cubic Cs2CaSnBr6 (space group Fm-3m) by r²SCAN+rVV10 -> nearest neighbours (Ca–Br) 2.83 Å, nearest neighbours (Sn–Br) 2.91 Å, nearest neighbours (Cs–Br) 4.06 Å
rhombohedral Y8CTe3Se3 (space group R-3m) by r²SCAN+rVV10 -> nearest neighbours (Y–C) 2.50 Å, nearest neighbours (Y–Se) 2.80 Å, nearest neighbours (Y–Te) 3.07 Å
CdC7H2O6·3H2O (space group P1) by r2SCAN -> nearest neighbours (H–O) 0.97 Å, nearest neighbours (H–C) 1.08 Å, nearest neighbours (C–O) 1.24 Å, nearest neighbours (Cd–O) 2.26 Å
LaHg3 (space group P63/mmc) by r2SCAN -> nearest neighbours (Hg–Hg) 3.16 Å, nearest neighbours (La–Hg) 3.26 Å
tetragonal Ni2PtIn (space group P4/mmm) by r2SCAN -> nearest neighbours (Ni–In) 2.69 Å, nearest neighbours (Ni–Pt) 2.69 Å
CaPtSi (space group P213) by r2SCAN -> nearest neighbours (Pt–Si) 2.31 Å, nearest neighbours (Ca–Pt) 3.17 Å
tetragonal MgMn3C (space group P4mm) by r2SCAN -> nearest neighbours (Mn–C) 1.94 Å, nearest neighbours (Mg–Mn) 2.83 Å
triclinic C15H11CuN11 (space group P-1) by r²SCAN+rVV10 -> nearest neighbours (C–H) 1.08 Å, nearest neighbours (N–N) 1.16 Å, nearest neighbours (C–N) 1.33 Å, nearest neighbours (Cu–N) 1.98 Å
cubic CoMn2Te4 (space group Fd-3m) by r2SCAN -> nearest neighbours (Co–Te) 2.53 Å, nearest neighbours (Mn–Te) 2.78 Å
hexagonal Mo4GaGeC2 (space group P-6m2) by r2SCAN -> nearest neighbours (Mo–C) 2.11 Å, nearest neighbours (Mo–Ge) 2.68 Å, nearest neighbours (Mo–Ga) 2.77 Å
Ca3Ni4Ga4 (space group I-43m) by r2SCAN -> nearest neighbours (Ni–Ga) 2.32 Å, nearest neighbours (Ca–Ga) 3.01 Å
cubic ordered KCd0.5Zn0.5F3 (space group Fm-3m) by r2SCAN -> nearest neighbours (Zn–F) 2.01 Å, nearest neighbours (Cd–F) 2.20 Å, nearest neighbours (K–F) 2.98 Å
monoclinic Rb2SmTmO4 (space group P2/m) by r2SCAN -> nearest neighbours (Tm–O) 2.27 Å, nearest neighbours (Sm–O) 2.36 Å, nearest neighbours (Rb–O) 2.89 Å
orthorhombic Mg2Pt5Si (space group Pbam) by r2SCAN -> nearest neighbours (Pt–Si) 2.51 Å, nearest neighbours (Mg–Pt) 2.66 Å
orthorhombic Sc3Ga4 (space group Immm) by r2SCAN -> nearest neighbours (Ga–Ga) 2.44 Å, nearest neighbours (Sc–Ga) 2.84 Å
tetragonal CuFeAlO4 (space group P4_122) by r²SCAN+U -> nearest neighbours (Al–O) 1.90 Å, nearest neighbours (Cu–O) 1.94 Å, nearest neighbours (Fe–O) 2.01 Å